Computed values

Compound & Symmetry & Method & Remark & Result \\
\hline
GeH$_{2}$ & P4$_{3}$2$_{1}$2, No. 96 & r²SCAN+rVV10 & - & volume of the conventional unit cell 149.1 Å³; number of formula units Z 4 \\
In$_{4}$PAsSb$_{2}$ & Amm2, No. 38 & PET-OMat-S (machine-learned potential) & - & volume of the conventional unit cell (16 atoms) 514.5 Å³; volume per atom 32.16 Å³ \\
CaPt$_{2}$AlSn & P4/nmm, No. 129 & PET-MAD-S 1.6 (machine-learned potential) & - & volume of the conventional unit cell 205.5 Å³; number of atoms in the cell 10; volume per atom 20.55 Å³ \\
L12-ordered CrPt$_{3}$ & - & r²SCAN & - & volume of the conventional unit cell (Z = 1) 59.28 Å³; volume per atom 14.82 Å³ \\
Ag2CdSn & P21/m & PET-MAD-S 1.6 (machine-learned potential) & - & volume of the conventional unit cell 160.7 Å³; number of formula units Z 2 \\
AgHgLi$_{6}$ & P4/mmm, No. 123 & PW91 & - & volume of the conventional unit cell (8 atoms) 132.3 Å³; volume per atom 16.54 Å³ \\
Co$_{3}$Si & Pm$\bar{3}$m, No. 221 & MACE-MPA-0 (machine-learned potential) & - & volume of the conventional unit cell (Z = 1) 41.99 Å³ \\
Ni$_{2}$Pt & P2/m, No. 10 & r²SCAN & - & volume of the conventional unit cell 74.70 Å³; number of formula units Z 2 \\
LiGe & I41/amd & r²SCAN & - & volume of the conventional unit cell (40 atoms) 628.4 Å³; volume per atom 15.71 Å³ \\
L12 Cu$_{3}$Zn & - & r²SCAN+rVV10 & - & volume of the conventional unit cell 47.34 Å³; number of atoms in the cell 4 \\
SnSb2O6 & R3 & MACE-MPA-0+D3(BJ) (machine-learned potential) & - & volume of the conventional unit cell (hexagonal axes) 405.5 Å³; number of atoms in the cell 27 \\
HfSn$_{4}$Se$_{10}$ & P$\bar{3}$m1, No. 164 & r²SCAN+D3(BJ) & - & volume of the conventional unit cell (Z = 1) 391.2 Å³; volume per atom 26.08 Å³ \\
CaNiO$_{2}$ & P4/mmm, No. 123 & r²SCAN & - & volume of the conventional unit cell 45.43 Å³; number of formula units Z 1 \\
Nb$_{2}$NiSn$_{2}$ & Cmce, No. 64 & GGA-PBE & - & volume of the conventional unit cell (Z = 8) 782.4 Å³ \\
LiMgPaS$_{4}$ & Imma, No. 74 & r²SCAN & - & volume of the conventional unit cell (Z = 4) 639.5 Å³ \\
MoZrN2 & P-6m2 & MACE-MPA-0 (machine-learned potential) & doubtful: it relaxed to a cell whose proportions differ from the given one's by over 8% & volume of the conventional unit cell (4 atoms) 44.69 Å³ \\
Al5As2Sb3 & I-4m2 & MACE-MPA-0 (machine-learned potential) & - & volume of the conventional unit cell 541.1 Å³; number of atoms in the cell 20 \\
Hg2Zn2STe3 & Pm & SOGGA & - & volume of the conventional unit cell 227.3 Å³; number of atoms in the cell 8; volume per atom 28.41 Å³ \\
Cu2PtRuO5 & P2/m & r²SCAN & - & volume of the conventional unit cell (72 atoms) 810.0 Å³ \\
Ba$_{2}$MgPoO$_{6}$ & Fm$\bar{3}$m, No. 225 & r²SCAN & - & volume of the conventional unit cell (40 atoms) 570.8 Å³ \\
CaAgSn$_{3}$ & Cmmm, No. 65 & r²SCAN & - & volume of the conventional unit cell 543.2 Å³; number of atoms in the cell 20; volume per atom 27.16 Å³ \\
CuHfF$_{2}$ & P2, No. 3 & r²SCAN & - & volume of the conventional unit cell (72 atoms) 922.3 Å³ \\
TaO2 & Fm-3m & GGA-PBEsol & - & volume of the conventional unit cell 121.4 Å³; number of atoms in the cell 12; volume per atom 10.12 Å³ \\
K$_{2}$Sm$_{2}$IrO$_{7}$ & R$\bar{3}$c, No. 167 & r²SCAN & - & volume of the conventional unit cell (hexagonal axes, Z = 6) 1038 Å³ \\